DFT results

[r2SCAN] BeZn₃Se₄ in P4̄3m: modulus of rigidity (G) = 35 GPa, E-modulus = 89 GPa
[r2SCAN] La5Mg4Ga in P4/mmm: modulus of rigidity (G) = 20.1 GPa, E-modulus = 51.1 GPa, Poisson's ratio = 0.27, calculated density = 4.67 g cm⁻³, bulk modulus (K) = 36.7 GPa, A^U = 2.9
[r2SCAN] melilite-type MgSr₂Si₂O₇: modulus of rigidity (G) = 48 GPa, E-modulus = 123 GPa
[r²SCAN+rVV10] orthorhombic CaCl₂ in Pnnm: modulus of rigidity (G) = 13.7 GPa, E-modulus = 35.3 GPa, Poisson's ratio = 0.29, calculated density = 2.24 g cm⁻³, bulk modulus (K) = 28.1 GPa, A^U = 1.9; vs measured: density = 2.1 g/cm³ (298 K)